First-principles data

| crystal | space group | system | functional | result |
|---|---|---|---|---|
| rhombohedral PdPtF6 | R-3 | - | HSE | calculated band gap 3.16 eV |
| orthorhombic Rb2Au3 | Immm | - | PBEsol with spin–orbit coupling | λ_e-ph 0.24; Σλ_ν/λ for the three lowest phonon branches (ν = 1–3) 44 %; superconducting critical temperature T_c 0.00 K; T_c^aniso 0.00 K; renormalized Sommerfeld coefficient γ_0(1 + λ_ep) 3.1 mJ/(K² mol of formula units); total DOS at the Fermi level (both spins) 0.21 per eV per atom |
| tetragonal IrIn6 | P4/mmm | (110) in-plane biaxial strain of -3% | GGA-PBEsol | lowest optical-branch frequency at the BZ center (negative for an imaginary mode) 37.27 1/cm |
| tetragonal CuHgBe5AlTe8 | P-42m | - | r²SCAN | ρ 5.58 g/cm^3; decomposition energy ΔE_d (compound minus competing phases) 38 meV atom⁻¹; cohesion energy 3.20 eV/atom |